Simulation summary

Calculations on Cd4SSeTe2 (P-42m) with PET-OMAD-S+D3(BJ) (machine-learned potential) yield an elastic stiffness constant C44 of 17.41 GPa, a Poisson's ratio (Hill) of 0.385, a polycrystalline P-wave velocity of 3.442 km/s, a transverse elastic wave velocity in the polycrystal of 1.491 km/s and a Debye temperature from elastic constants of 163.0 K.

With PET-MAD-S 1.6 (machine-learned potential), we obtain for KYO2 (P6_3/mmc) (at 10 GPa) an elastic stiffness constant C44 of 50.85 GPa, a Poisson's ratio (Hill) of 0.271, a polycrystalline P-wave velocity of 6.712 km/s, a transverse elastic wave velocity in the polycrystal of 3.759 km/s and a Debye temperature from elastic constants of 510.2 K.

Calculations on Hg2SiS4 (I-4) with MACE-MPA-0 (machine-learned potential) yield an elastic stiffness constant C44 of 20.78 GPa, a Poisson's ratio (Hill) of 0.263, a polycrystalline P-wave velocity of 3.126 km/s, a transverse elastic wave velocity in the polycrystal of 1.772 km/s and a Debye temperature from elastic constants of 203.0 K.

With PET-OMAD-S (machine-learned potential), we obtain for ZrTi2CuN (P4/mmm) an elastic stiffness constant C44 of 57.64 GPa, a Poisson's ratio (Hill) of 0.293, a polycrystalline P-wave velocity of 6.500 km/s, a transverse elastic wave velocity in the polycrystal of 3.519 km/s and a Debye temperature from elastic constants of 481.9 K.